monoclinic NaAgAl$_2$F$_8$ in P2$_1$/c, #14 was studied in HSE06, where its unit cell volume equals 293.0 Å³ and its number of atoms in the cell equals 24.

monoclinic Na$_4$Zr$_2$Se$_3$S$_3$ in Cm, #8 was studied in PET-OMat-S+D3(BJ) (machine-learned potential), where its cell volume equals 545.8 Å³, its number of formula units Z equals 2 and its volume per atom equals 22.74 Å³.

Within PBEsol, rhombohedral AgAu$_5$AlSn in R3m, #160 is found to have a cell volume (hexagonal axes) of 425.8 Å³ and a number of atoms in the cell of 24.

Within r2SCAN, HoCuAs2 in P4/nmm is found to have a cell volume (8 atoms) of 147.0 Å³.

monoclinic Ba$_6$AuP$_3$ in P2$_1$/m, #11 was studied in r2SCAN+rVV10, where its volume of the unit cell (Z = 2) equals 771.2 Å³.

trigonal Fe$_5$Si in P-3m1, #164 was studied in r2SCAN, where its cell volume V equals 68.76 Å³, its number of formula units Z equals 1 and its volume per atom equals 11.46 Å³.

orthorhombic In$_3$P$_2$As in Pmm2, #25 was studied in r2SCAN, where its volume of the unit cell equals 319.4 Å³ and its number of atoms in the cell equals 12.

Within r2SCAN, orthorhombic Ga$_3$AlAs$_3$P in Amm2, #38 is found to have a unit-cell volume of 354.1 Å³ and a number of formula units Z of 2.

tetragonal Mg$_4$Mn$_4$Si$_3$Ge in I4mm, #107 was studied in r2SCAN+rVV10 (remark: not the ground state), where its conventional cell volume equals 379.0 Å³ and its number of formula units Z equals 2.

Within PBEsol, LaYV2O8 in I-4m2 is found to have a unit cell volume (24 atoms) of 336.8 Å³.

cubic Tl$_3$VS$_4$ in I-43m, #217 was studied in PBEsol, where its unit cell volume (Z = 2) equals 410.2 Å³ and its volume per atom equals 25.64 Å³.

tetragonal Sr$_3$Be$_2$P$_2$F$_4$ in I4/mmm, #139 was studied in r2SCAN, where its unit cell volume equals 358.4 Å³ and its number of atoms in the cell equals 22.

monoclinic LaRhGe in C2/m, #12 was studied in PBEsol, where its volume of the conventional unit cell (Z = 4) equals 256.6 Å³.

Within PET-OMat-S (machine-learned potential), Ba2SnTiO6 in P4/mmm is found to have a unit cell volume (10 atoms) of 139.1 Å³.

Ru2NiCuAl6 in Amm2 was studied in r2SCAN, where its unit-cell volume equals 266.3 Å³ and its number of atoms in the cell equals 20.

BiSbSeBr in R-3m was studied in r2SCAN, where its unit cell volume (hexagonal axes, 24 atoms) equals 828.2 Å³ and its volume per atom equals 34.51 Å³.

Within r2SCAN, ReAu5Bi3Sb9 in P-3 is found to have a cell volume V of 919.1 Å³ and a number of atoms in the cell of 36.

cubic NbPtGa in F-43m, #216 was studied in LDA, where its cell volume V (Z = 4) equals 210.4 Å³.

Within rev-vdW-DF2, Pb2OS in P-4m2 is found to have a cell volume V (Z = 1) of 90.89 Å³.

tetragonal LaPtGe$_3$ in I4mm, #107 was studied in r2SCAN-L, where its cell volume V (Z = 2) equals 206.4 Å³ and its volume per atom equals 20.64 Å³.

Within vdW-DF3-opt2, magnetite (Fe3O4) in Fd-3m is found to have a cell volume V (Z = 8) of 574.6 Å³ and a volume per atom of 10.26 Å³.

orthorhombic UFeS3 in Cmcm was studied in HSE06 (remark: doubtful: it relaxed to a cell whose proportions differ from the given one's by over 8%), where its unit-cell volume equals 390.8 Å³, its number of formula units Z equals 4 and its volume per atom equals 19.54 Å³.

SnO in Pbcm was studied in r2SCAN+rVV10, where its cell volume V (Z = 4) equals 141.6 Å³.

Within MS2, RuB in P-6m2 is found to have a conventional cell volume (Z = 1) of 19.88 Å³.